Calculated properties

Crystal; Space group; Case; Functional; Remark; Result
CuAlGeSe4; I-4, No. 82; -; r2SCAN + SOC; The undoped crystal's own electrons and holes change the coefficient by 10 μV/K or more up to 10¹⁸ per cm³ at 900 K, and the second set's often at heavier doping and lower temperature too. Those values hang on the gap, and on giving electrons and holes the same relaxation time. r2SCAN usually makes a gap too narrow. HSE06 gives these bands a gap of 1.95 eV; "intrinsic thermopower at 600 K -535 μV/K; intrinsic thermopower at 900 K -360 μV/K"
LaBiAl2O6; P4/mmm, No. 123; -; SevenNet-0 (machine-learned potential); -; "Voigt–Reuss–Hill shear modulus 108.1 GPa; isotropic Young's modulus in the Voigt–Reuss–Hill (VRH) scheme 274.3 GPa; C11 309.7 GPa; C12 136.3 GPa; C13 138.8 GPa; C33 331.9 GPa"
Ca2Ni3Ge2; Pmma; -; DFT-r2SCAN; -; "R(450 nm) 51 %; R(550 nm) 50 %; R(633 nm) 56 %; R(650 nm) 57 %"
Cs3BiO3; P213, No. 198; -; r2SCAN+rVV10; -; "elastic tensor component C11 28.3 GPa; elastic tensor component C12 17.6 GPa; elastic tensor component C44 10.7 GPa"
cubic Li3Sb(100) with a cubic ScS(100) overlayer; -; -; r2SCAN+rVV10; -; "shortest film–substrate distance 2.28 Å; interface dipole 0.652 eV"
CaCu6Si2; P4/mmm, No. 123; Pb substituting for Si (Pb_Si), 1 in 8; DFT-r2SCAN; -; "lattice constant a 4.101 Å; unit cell dimension c 7.768 Å; average bond length at the dopant site (6 nearest neighbors) 2.625 Å; ΔV_atom/V_atom 3.239 %"
Y6Al2SiS14; P3; -; DFT-r2SCAN; -; "electron eff. mass (ab plane) 1.9 m_0; electron effective mass along the c axis 1.2 m_0"
FrVOF3; Pbam, No. 55; -; r2SCAN+U; -; V spin moment magnitude (with SOC) 0.73 μ_B
rhombohedral barium metatitanate; -; -; DFT-r2SCAN; -; "NLO coefficient d_powder 13.4 pm/V; largest nonlinear optical coefficient d with fundamental and second harmonic polarised in the same direction 20.9 pm/V; Miller's rule coefficient Δ 0.174 pm/V"
C3IN; P21/m, No. 11; at 3 GPa; DD-r2SCANH; -; calculated minimum direct energy gap 4.505 eV
CoCu2Ni; C2/m, No. 12; -; DFT-HSE06; doubtful; mixing energy relative to CoNi3 and CoCu3 in the R-3m structure -5.118 meV/atom
Al6CrV4SiO24; P1; -; DFT-r2SCAN; -; "shear modulus G 56 GPa; Young's modulus 143 GPa"